Crystal, Method, Electron barrier from MoSSe into GaSe [eV]
GaSe on MoSSe, r²SCAN+rVV10 with HSE06 band edges, 0.290